Simulation summary

Compound	Space group	Theory	Result
cubic intermetallic ScNi₄Rh	F4̄3m	r2SCAN	ε″ (interband, 0.5 eV) 92; ε″ (interband, 0.75 eV) 75; ε″ (interband, 1 eV) 56; ε″ (interband, 1.25 eV) 42; ε″ (interband, 1.5 eV) 35; ε″ (interband, 2 eV) 22
tetragonal SrRh₂Si₂ (strontium rhodium silicide)	I4/mmm	r2SCAN	ε″ (interband, 0.5 eV) 20; ε″ (interband, 0.75 eV) 24; ε″ (interband, 1 eV) 21; ε″ (interband, 1.25 eV) 19; ε″ (interband, 1.5 eV) 19; ε″ (interband, 2 eV) 13
TiV2Ru	Immm	r2SCAN	ε″ (interband, 0.5 eV) 29; ε″ (interband, 0.75 eV) 27; ε″ (interband, 1 eV) 31; ε″ (interband, 1.25 eV) 40; ε″ (interband, 1.5 eV) 34; ε″ (interband, 2 eV) 33
tetragonal intermetallic Zr₅RhZn₄	P4/mmm	r2SCAN	ε″ (interband, 3 eV) 12; ε″ (interband, 5 eV) 7.6
Y3Ni7B2	P63/mmc	r2SCAN	ε″ (interband, 3 eV) 13; ε″ (interband, 5 eV) 6.9
hexagonal intermetallic Hf₃Ni₂Zn₃	P6̄2m	r2SCAN	ε″ (interband, 0.5 eV) 54; ε″ (interband, 0.75 eV) 30; ε″ (interband, 1 eV) 31; ε″ (interband, 1.25 eV) 24; ε″ (interband, 1.5 eV) 27; ε″ (interband, 2 eV) 21
orthorhombic intermetallic Ba₂Au₅Zn₅	Amm2	r2SCAN	ε″ (interband, 0.5 eV) 84; ε″ (interband, 0.75 eV) 59; ε″ (interband, 1 eV) 40; ε″ (interband, 1.25 eV) 33; ε″ (interband, 1.5 eV) 24; ε″ (interband, 2 eV) 15
monoclinic intermetallic PtAu₂Zn₈	C2/m	r2SCAN	ε″ (interband, 0.5 eV) 103; ε″ (interband, 0.75 eV) 62; ε″ (interband, 1 eV) 41; ε″ (interband, 1.25 eV) 29; ε″ (interband, 1.5 eV) 21; ε″ (interband, 2 eV) 13
WPt9Al2	P4/mmm	r2SCAN	ε″ (interband, 0.5 eV) 51; ε″ (interband, 0.75 eV) 35; ε″ (interband, 1 eV) 30; ε″ (interband, 1.25 eV) 37; ε″ (interband, 1.5 eV) 37; ε″ (interband, 2 eV) 39
orthorhombic Y₄ZnInO (yttrium zinc indium oxide)	Cmcm	r2SCAN	ε″ (interband, 0.5 eV) 23; ε″ (interband, 0.75 eV) 37; ε″ (interband, 1 eV) 39; ε″ (interband, 1.25 eV) 33; ε″ (interband, 1.5 eV) 22; ε″ (interband, 2 eV) 15
tetragonal intermetallic Pd₄Pt₄Ga	I4/mmm	r2SCAN	ε″ (interband, 3 eV) 11; ε″ (interband, 5 eV) 4.9
NaBa2OsO6	Fm-3m	r2SCAN	ε″ (interband, 0.5 eV) 1.7; ε″ (interband, 0.75 eV) 0.14; ε″ (interband, 1 eV) 0.00; ε″ (interband, 1.25 eV) 0.00; ε″ (interband, 1.5 eV) 0.00; ε″ (interband, 2 eV) 0.43
tetragonal intermetallic Nb₄Ir₅Zn	P4/mmm	r2SCAN	ε″ (interband, 3 eV) 23; ε″ (interband, 5 eV) 13
cubic MnCoNiSi (manganese cobalt nickel silicide)	F4̄3m	r2SCAN	ε″ (interband, 0.5 eV) 3.7; ε″ (interband, 0.75 eV) 0.76; ε″ (interband, 1 eV) 0.55; ε″ (interband, 1.25 eV) 2.0; ε″ (interband, 1.5 eV) 3.3; ε″ (interband, 2 eV) 12
tetragonal Ta₅Sb₄ (tantalum antimonide)	I4/m	r2SCAN	ε″ (interband, 0.5 eV) 54; ε″ (interband, 0.75 eV) 38; ε″ (interband, 1 eV) 35; ε″ (interband, 1.25 eV) 29; ε″ (interband, 1.5 eV) 27; ε″ (interband, 2 eV) 19
tetragonal intermetallic MgZr₄Ru₅	P4/mmm	r2SCAN	ε″ (interband, 0.5 eV) 33; ε″ (interband, 0.75 eV) 19; ε″ (interband, 1 eV) 19; ε″ (interband, 1.25 eV) 19; ε″ (interband, 1.5 eV) 25; ε″ (interband, 2 eV) 19
monoclinic intermetallic Ca₅Al₂Sn₅	C2/m	r2SCAN	ε″ (interband, 0.5 eV) 37; ε″ (interband, 0.75 eV) 42; ε″ (interband, 1 eV) 30; ε″ (interband, 1.25 eV) 25; ε″ (interband, 1.5 eV) 24; ε″ (interband, 2 eV) 22
tetragonal Y₂Ir₄SnGe₃ (yttrium iridium tin germanide)	P4̄m2	r2SCAN	ε″ (interband, 0.5 eV) 31; ε″ (interband, 0.75 eV) 45; ε″ (interband, 1 eV) 36; ε″ (interband, 1.25 eV) 25; ε″ (interband, 1.5 eV) 19; ε″ (interband, 2 eV) 18
tetragonal ScZr₃Sb₂ (scandium zirconium antimonide)	I4mm	r2SCAN	ε″ (interband, 3 eV) 12; ε″ (interband, 5 eV) 11
tetragonal intermetallic La₂YAu₂	P4/mbm	r2SCAN	ε″ (interband, 3 eV) 4.4; ε″ (interband, 5 eV) 6.0
cubic Mg₃InSe₄ (magnesium indium selenide)	P4̄3m	r2SCAN+rVV10	ε″ (interband, 0.5 eV) 0.00; ε″ (interband, 0.75 eV) 0.00; ε″ (interband, 1 eV) 0.00; ε″ (interband, 1.25 eV) 0.34; ε″ (interband, 1.5 eV) 1.3; ε″ (interband, 2 eV) 1.1
tetragonal intermetallic Ba₂Pd₄Ga₃Sn	P4̄m2	r2SCAN	ε″ (interband, 0.5 eV) 88; ε″ (interband, 0.75 eV) 46; ε″ (interband, 1 eV) 39; ε″ (interband, 1.25 eV) 29; ε″ (interband, 1.5 eV) 23; ε″ (interband, 2 eV) 12
orthorhombic intermetallic LaPdAu₂Zn₂	Cmmm	r2SCAN	ε″ (interband, 3 eV) 9.8; ε″ (interband, 5 eV) 6.8
orthorhombic Ni₄GaGe₃ (nickel gallium germanide)	Pmc2₁	r2SCAN	ε″ (interband, 3 eV) 10; ε″ (interband, 5 eV) 14